DFT results

tetragonal LaYRh2B2N2 in P4mm, tetragonal by r2SCAN => unscreened Drude plasma energy 3.97 eV, minimum Drude plasma frequency over polarization directions 3.81 eV, lowest-energy plasmon 12.89 eV, total solar absorptance of an opaque surface 56 %, visible light transmittance of a 10 nm film 33 %, width of the photon-energy range with hyperbolic dispersion 0.00 eV
tetragonal LaScS2 in P4/mmm, tetragonal, in the unit cell of LaYS2 by r2SCAN => resistivity–mean free path product in the basal plane 11.17 10⁻¹⁶ Ω m², bulk resistivity × MFP, c direction 10.68 10⁻¹⁶ Ω m²
hexagonal MnGe in P6/mmm, hexagonal by r2SCAN => C11 276 GPa, C12 87.3 GPa, C13 48.3 GPa, C33 238 GPa, C44 67.2 GPa
tetragonal VNi12Sb3 in P4/mmm, tetragonal by r2SCAN => absolute value of the spin moment μS at the V site (SOC included) 0.24 μ_B, total spin magnetic moment with spin-orbit coupling 1.71 μB per formula unit